Calculated properties

[r2SCAN] La2BN3 (Pmmn): volume of the conventional unit cell (Z = 2) = 191.2 Å³, volume per atom = 15.93 Å³
[HSE06] ordered PbS0.6Se0.4 (R-3m): volume of the conventional unit cell (hexagonal axes) = 830.0 Å³, number of atoms in the cell = 30, volume per atom = 27.67 Å³
[PET-OMAD-S (machine-learned potential)] ordered Ir3Te1.5S0.5 (R3): unit-cell volume (hexagonal axes) = 567.2 Å³, number of atoms in the cell = 30
[r2SCAN] Ca3Rh4Sb4 (Immm): volume of the conventional unit cell = 462.2 Å³, number of atoms in the cell = 22, volume per atom = 21.01 Å³
[SevenNet-l3i5 (machine-learned potential)] La2PbSnO6 (R-3): cell volume (hexagonal axes, Z = 3) = 498.1 Å³
[PBEsol] AlGa3GeO8 (Cm): volume of the unit cell (26 atoms) = 276.4 Å³
[SevenNet-l3i5 (machine-learned potential)] CoCdSb4 (P21/c): unit cell volume = 293.2 Å³, number of atoms in the cell = 12
[PET-MAD-S 1.6 (machine-learned potential)] W2NbCN2 (Pm): conventional cell volume (Z = 1) = 67.45 Å³
[r2SCAN] LaNi2Ge3 (I4/mmm): volume of the unit cell = 421.2 Å³, number of atoms in the cell = 24
[r2SCAN] NbMn4P2 (P4_2/mnm): unit cell volume (14 atoms) = 162.9 Å³, volume per atom = 11.64 Å³
[PBEsol] GdLaAg4Sn4 (P4mm): unit cell volume = 234.3 Å³, number of atoms in the cell = 10, volume per atom = 23.43 Å³
[r²SCAN+rVV10] 2H-PbI2 (P-3m1): cell volume V (3 atoms) = 127.9 Å³
[PBE] pyrite-type PtBi2 (Pa-3): unit cell volume (12 atoms) = 318.9 Å³, volume per atom = 26.57 Å³
[MEAM (force field)] MnFe3 (R-3m): cell volume (hexagonal axes) = 143.1 Å³, number of formula units Z = 3
[r2SCAN] Ba2MgAu6Si (R-3m): cell volume V (hexagonal axes) = 733.8 Å³, number of formula units Z = 3
[PBE] MnV2Cr3C8 (Pmm2): unit cell volume = 132.7 Å³, number of atoms in the cell = 14
[SCAN+rVV10] Zn4SeTe3 (R3m): cell volume (hexagonal axes) = 635.0 Å³, number of formula units Z = 3
[PET-OMat-S (machine-learned potential)] Rh3Ni (Pmmm): unit cell volume (Z = 1) = 53.27 Å³
[LAK] Co2GaAl (P4/mmm): unit cell volume (4 atoms) = 46.96 Å³, volume per atom = 11.74 Å³
[r²SCAN+rVV10] K2CuP (Cmcm): unit cell volume (16 atoms) = 406.9 Å³
[MACE-MPA-0 (machine-learned potential)] CsKAcBiTe4 (P2/m): unit cell volume = 342.6 Å³, number of formula units Z = 1
[r²SCAN+rVV10] BiSc2F3 (P6_3/mmc): volume of the unit cell = 201.1 Å³, number of formula units Z = 2, volume per atom = 16.76 Å³
[PBEsol] Pd: cell volume = 58.08 Å³, number of atoms in the cell = 4
[PBE] Rb2GeBr6 (Fm-3m): volume of the conventional unit cell = 1260 Å³, number of atoms in the cell = 36